Crystal & Space group & Case & Theory & Remark & Result \\
\hline
orthorhombic GaLaOS$_{2}$ & Pbcm, #57 & at 600 K & r²SCAN & - & phonon frequency below which 50% of the heat is carried 56 1/cm; phonon frequency below which 90% of the heat is carried 379 1/cm \\
monoclinic ordered In$_{1.75}$Ga$_{0.25}$O$_{3}$ & C2/c, #15 & positive charge carriers (holes) & HSE06 with spin–orbit coupling & The holes are so heavy that they may hop rather than move in bands, which the calculation assumes & S at carrier concentration 1e+18 cm⁻³ and T = 300 K 769 uV/K; S at carrier concentration 1e+19 cm⁻³ and T = 300 K 571 uV/K; S at carrier concentration 1e+20 cm⁻³ and T = 300 K 374 uV/K; S at carrier concentration 1e+21 cm⁻³ and T = 300 K 184 uV/K \\
tetragonal H$_{4}$CuBO$_{4}$Cl & P4/n, #85 & neutral Cl-on-Cu antisite (ClCu), 44-atom cell & PBEsol+U & - & largest atomic spin magnetic moment 0.736 μ_B \\
monoclinic WOBr$_{2}$I$_{2}$ & C2/m, #12 & - & vdW-DF-cx & - & minimum optical phonon frequency ω$_{min}$ at the Γ point (imaginary modes negative) 58.77 1/cm \\
rhombohedral Mo$_{3}$CrZrTi & R3m, #160 & - & PET-OMat-S (machine-learned potential) & - & stiffness matrix element C44 46.82 GPa; isotropic Poisson ratio (VRH) 0.372; polycrystalline longitudinal sound velocity 5.689 km s⁻¹; transverse sound velocity v$_{t}$ of the polycrystalline aggregate 2.572 km s⁻¹; Debye temperature (elastic) 336.8 K \\
rhombohedral ZnPdCe$_{2}$O$_{6}$ & R$\bar{3}$, #148 & - & GGA-PBEsol & doubtful: the cell is unstable against strain in DFT & stiffness matrix element C11 150.3 GPa; stiffness matrix element C12 207.5 GPa; stiffness matrix element C13 71.36 GPa; stiffness matrix element C33 135.5 GPa; stiffness matrix element C44 34.11 GPa \\
Ca2Mg2GeSi & P4mm & N on Si's site, in the growth that favours it most & r2SCAN with HSE06 band edges & - & charge-state +1 formation energy (E$_{F}$ at the VB maximum) 1.54 eV; charge-state 0 formation energy (E$_{F}$ at the VB maximum) 1.90 eV \\
monoclinic UY$_{2}$Cs$_{2}$Te$_{6}$ & C2/m, #12 & - & r2SCAN+rVV10 & - & maximum spin moment within an atomic sphere 2.16 μ_B \\
monoclinic Na$_{5}$GeP$_{3}$ & P2$_{1}$/c, #14 & - & r²SCAN & - & √⟨u_a²⟩ of Na at 298 K 0.149 angstrom; rms displacement u$_{rms}$ of Na along [010] at T = 298 K 0.157 angstrom; 298 K rms displacement ⟨u_c²⟩^(1/2) of sodium atoms 0.153 angstrom; √⟨u_a²⟩ of Ge at 298 K 0.096 angstrom; rms displacement u$_{rms}$ of Ge along [010] at T = 298 K 0.099 angstrom; 298 K rms displacement ⟨u_c²⟩^(1/2) of germanium atoms 0.095 angstrom \\
trigonal Zn$_{2}$MgN$_{2}$ & P$\bar{3}$m1, #164 & - & r²SCAN & without LO-TO splitting & highest phonon wavenumber at q = 0 (without LO–TO splitting) 449 1/cm \\
AlBiPt2Zr2 & I-42d & - & HSE & - & electronic contribution to the dielectric constant 16.4; refr. index 4.04; birefringence magnitude 0.019; optical reflectivity at photon energies below E$_{g}$ 0.364; electronic polarizability 25.7 Å³ per formula unit \\
rhombohedral AuRu$_{2}$Y$_{4}$ & R$\bar{3}$m, #166 & - & r²SCAN & - & bandgap calculated with spin–orbit coupling (SOC) 0.00 eV \\
body-centered cubic Nb(110) covered by cubic MgAl$_{2}$O$_{4}$(110) & - & - & r2SCAN+rVV10 & this method missed its lab check & film ε$_{∞}$,zz (z along the surface normal) 2.94 \\
orthorhombic AgYBaTe$_{3}$ & Cmcm, #63 & substitutional N on the Te site (NTe), site 4c at 0 0.08 0.25 & DD-RSH-CAM & - & (0/-1) acceptor level above the valence band 0.02 eV; (0/-1) acceptor level below the conduction band 1.50 eV \\
tetragonal CuMg$_{3}$Sc$_{4}$ & P4/mmm, #123 & - & r²SCAN & - & net magnetization 0.0 μ_B/atom \\
orthorhombic FeTaZr & Imma, #74 & - & r²SCAN & - & plasma frequency 2.97 eV; root-mean-square Fermi velocity 3.24 ×10⁵ m/s; interconnect figure of merit ρλ 19.0 ×10⁻¹⁶ Ω m²; min. plasma freq. 2.02 eV; largest intraband plasma frequency 3.58 eV; product of resistivity and electron mean free path along the most favourable axis 13.3 ×10⁻¹⁶ Ω m² \\
monoclinic InTe$_{2}$Se & P2$_{1}$/m, #11 & mobile electrons & r2SCAN with spin–orbit coupling & The undoped crystal's own electrons and holes change the coefficient by 10 μV/K or more up to 10²¹ per cm³ at 300 K, up to 10²¹ at 600 K and up to 10²¹ at 900 K, and the second set's often at heavier doping and lower temperature too. Those values, of which some even have their sign reversed, hang on the overlap, and on giving electrons and holes the same relaxation time. r2SCAN can close a real gap & S at carrier concentration 1e+18 cm⁻³ and T = 600 K 0 uV/K; S at carrier concentration 1e+19 cm⁻³ and T = 600 K 0 uV/K; S at carrier concentration 1e+20 cm⁻³ and T = 600 K 0 uV/K; S at carrier concentration 1e+21 cm⁻³ and T = 600 K 2 uV/K \\
Zr(H2PO4)(PO4)·2H2O & P21 & - & r2SCAN and r2SCAN+rVV10 & - & max. EO coefficient r$_{ij}$ 1.13 pm/V; maximum n³r 4.36 pm/V; maximum electro-optic figure of merit n³r/ε (ε along the field) 0.61 pm/V \\
monoclinic Al$_{2}$GaSb$_{3}$ & Cc, #9 & - & r²SCAN & signs depend on the cell's orientation & second-order NLO tensor element d$_{33}$ 128 pm/V; second-order NLO tensor element d$_{11}$ -88.0 pm/V; second-order NLO tensor element d$_{12}$ 87.7 pm/V; second-order NLO tensor element d$_{31}$ -62.6 pm/V; second-order NLO tensor element d$_{32}$ -62.2 pm/V; second-order NLO tensor element d$_{13}$ 0.23 pm/V \\
Na5B2P3O13 & P21 & - & r²SCAN & - & ΔH$_{f}$ -2.5 eV atom⁻¹ \\
ZrSeS on Mo0.75W0.25Se2 & - & - & r2SCAN+rVV10 with HSE06 band edges & this method failed a lab check: barrier for holes & VBO (Mo$_{0.75}$W$_{0.25}$Se$_{2}$ − ZrSeS) 0.664 eV \\
trigonal InAuY & P31m, #157 & neutral Au-on-In antisite (AuIn), 27-atom cell & r2SCAN+SOC & - & density of electronic states g(E) within roughly 0.4 eV on either side of the Fermi level 0.449 states/eV per atom \\
PdGa2O5 & P-1 & - & r²SCAN & - & theoretical density 6.18 g/cm³; E$_{compound}$ − E$_{competing}$ phases 38 meV per atom; atomisation energy per atom 4.43 eV atom⁻¹ \\
orthorhombic MgCs$_{2}$I$_{3}$Br & Immm, #71 & - & r2SCAN+rVV10 shifted to the HSE06 gap & - & refractive index along the a axis at 589 nm 1.87; index of refraction along b at a wavelength of 589 nm 1.91; real part of the refractive index for E ∥ c at 589 nm 1.91 \\